DFT results

Ba2Nb2O5 [P4/mmm] by DFT-r2SCAN -> unit cell volume (54 atoms) 832.7 Å³
LiCa7Mn8Te8O48 [P312] by r2SCAN+U -> unit cell volume 887.8 Å³, number of formula units Z 1, volume per atom 12.33 Å³
InGa2AlSb2As2 [Cm, No. 8] by PET-OMAD-S (machine-learned potential) -> unit cell volume 432.7 Å³, number of formula units Z 2
ordered Hf0.5Ti0.5B [Pmc21, No. 26] by DFT-PBEsol -> unit cell volume 92.89 Å³, number of atoms in the cell 8
Ba2HgO2Br2 [C2/m, No. 12] by mBEEF -> unit cell volume 385.8 Å³, number of atoms in the cell 14
PbFCl-type SrIF by rev-vdW-DF2 -> unit cell volume (6 atoms) 159.1 Å³
CoOsF6 [R-3] by DFT-r2SCAN -> unit cell volume (hexagonal axes) 303.1 Å³, number of atoms in the cell 24, volume per atom 12.63 Å³
ordered Mg0.5Zn0.5BeSe2 [Pc, No. 7] by DFT-r2SCAN -> unit cell volume 329.4 Å³, number of atoms in the cell 16
CuSbAs2 [P-4m2, No. 115] by r2SCAN+rVV10 -> unit cell volume 95.36 Å³, number of formula units Z 1
ScCoSi [Pnma, No. 62] by DFT-PBE -> unit cell volume (Z = 4) 175.7 Å³, volume per atom 14.64 Å³
NaRhSi2O6 [C2/c, No. 15] by r2SCAN+rVV10 -> unit cell volume (Z = 4) 424.8 Å³
Y2B2Cl [P63/mmc] by r2SCAN+rVV10 -> unit cell volume 155.4 Å³, number of formula units Z 2
Mn5Pt4Sb4 [P-43m, No. 215] by DFT-PBE -> unit cell volume (Z = 1) 248.8 Å³
W6Ag [R-3] by PET-OMAD-S (machine-learned potential) -> unit cell volume (hexagonal axes) 331.3 Å³, number of formula units Z 3
CdSnSBr2 [Cmcm, No. 63] by r2SCAN+rVV10 -> unit cell volume (Z = 4) 541.4 Å³
ThRh2Si2 [I4/mmm] by DFT-PBEsol -> unit cell volume 167.2 Å³, number of atoms in the cell 10
Ra2HgSn [Pmma, No. 51] by DFT-r2SCAN -> unit cell volume 342.2 Å³, number of formula units Z 2
ordered Mg0.5Zn0.5Hf [P4mm, No. 99] by DFT-HSE06 -> unit cell volume (4 atoms) 81.50 Å³
AuS [P63mc, No. 186] by SevenNet-0 (machine-learned potential) -> unit cell volume 92.10 Å³, number of formula units Z 2
Ge3Si5C5Sn3 [P3m1, No. 156] by rev-vdW-DF2 -> unit cell volume (Z = 1) 262.7 Å³, volume per atom 16.42 Å³
ordered GeTe0.5S0.5 [P4/mmm, No. 123] by CHGNet 0.3.0 (machine-learned potential) -> unit cell volume (4 atoms) 95.91 Å³
tolbachite (CuCl2) [C2/m, No. 12] by rev-vdW-DF2 -> unit cell volume (6 atoms) 128.6 Å³, volume per atom 21.43 Å³
GaAl3N4 [Imm2, No. 44] by DFT-r2SCAN -> unit cell volume 160.8 Å³, number of formula units Z 2
β-cristobalite-type GeO2 [I-42d] by DFT-PBE -> unit cell volume (Z = 4) 194.7 Å³
LiRhSe2 [R-3m, No. 166] by rSCAN -> unit cell volume (hexagonal axes, Z = 3) 219.8 Å³
Lu3Zr [Pm-3m, No. 221] by DFT-HSE06 -> unit cell volume (Z = 1) 112.5 Å³
rhombohedral GeTe by DFT-PBEsol -> unit cell volume (hexagonal axes, Z = 3) 156.2 Å³
Ta4W [I4/m, No. 87] by EAM (force field) -> unit cell volume (10 atoms) 175.1 Å³, volume per atom 17.51 Å³
MgScPtRh [F-43m, No. 216] by DFT-r2SCAN -> unit cell volume 256.0 Å³, number of formula units Z 4
LiBO2 [Pna21, No. 33] by DFT-r2SCAN -> unit cell volume 114.7 Å³, number of atoms in the cell 16
GaAlBP3 [Cm, No. 8] by PET-OMAD-S (machine-learned potential) -> unit cell volume (12 atoms) 203.7 Å³
Sc4Te2Se [R-3m, No. 166] by DFT-PBEsol -> unit cell volume (hexagonal axes) 493.7 Å³, number of atoms in the cell 21, volume per atom 23.51 Å³